formula	space group	functional	result
NaCuAlF₆	#15	r2SCAN+U	average net Bader charge per Na atom 0.92 e; average net Bader charge per Cu atom 1.46 e; average net Bader charge per Al atom 2.63 e; average net Bader charge per F atom -0.83 e
rhombohedral LaOF	-	r2SCAN	C11 192 GPa; C12 86.3 GPa; C13 83.5 GPa; C33 181 GPa; C44 56.8 GPa; C14 8.0 GPa